Computed values

[r²SCAN] Ba3Ga4Sn4 (Immm, no. 71): real permittivity ε′ at 633 nm = 6.4, ε2 at 633 nm = 20
[r²SCAN] YCu9Sn2 (P4/mbm, no. 127): avg. Bader charge (Y) = 1.74 e, avg. Bader charge (Cu) = -0.20 e, avg. Bader charge (Sn) = 0.02 e
[r2SCAN + SOC] MgBeS2 (I-42d), holes: maximum PF/τ at room temperature = 19 ×10¹⁰ W/(m K² s), maximum PF/τ at 600 K = 51 ×10¹⁰ W/(m K² s), maximum PF/τ at 900 K = 71 ×10¹⁰ W/(m K² s)
[r2SCAN+rVV10] Rb3BAs2 (C2/c), at 300 K: lattice thermal conductivity κL of an individual 100 nm crystallite along the a axis = 0.57 W m⁻¹ K⁻¹, b-axis κph within one 100 nm crystallite = 0.43 W m⁻¹ K⁻¹, intragrain lattice thermal conductivity along c for a grain size of 100 nm = 0.58 W m⁻¹ K⁻¹
[r2SCAN+rVV10] BaCa3Pt (Pmn2_1, no. 31): CIELAB lightness L* = 82, CIELAB a* (+ red, − green) = -1, b* value = 9, C* = 9
[r2SCAN + SOC] PrAgPb (P6_3mc, no. 186), hole carriers (remark: The undoped crystal's own electrons and holes change the coefficient by 10 μV/K or more up to 10²⁰ per cm³ at 300 K, up to 10²⁰ at 600 K and up to 10²⁰ at 900 K, and the second set's often at heavier doping and lower temperature too. Those values, of which some even have their sign reversed, hang on the overlap, and on giving electrons and holes the same relaxation time. r2SCAN can close a real gap. In the DFT code and without spin-orbit coupling, HSE06 gives these bands no gap): thermopower S with 1e+18 carriers/cm³ at room temperature = -23 μV/K, thermopower S with 1e+19 carriers/cm³ at room temperature = -23 μV/K, thermopower S with 1e+20 carriers/cm³ at room temperature = -20 μV/K, thermopower S with 1e+21 carriers/cm³ at room temperature = 14 μV/K
[r2SCAN+rVV10] orthorhombic Li2PdO2(011) covered by rhombohedral Bi(01-12) (remark: this method failed a lab check: work of separation): work of separation W_sep = 0.51 J m⁻²
[r2SCAN+U ΔSCF, scaled to measurement] Li2BaSiS4 (I-42m, no. 121): estimated position of the lowest-energy 4f–5d absorption of trivalent cerium = 3.23 eV